formula	symmetry	functional	result
HfTiN2	#187	DFT (r2SCAN)	volume of the unit cell 42.27 Å³; number of atoms in the cell 4; volume per atom 10.57 Å³
rhombohedral antimony	-	RPBE	volume of the unit cell (hexagonal axes) 200.8 Å³; number of atoms in the cell 6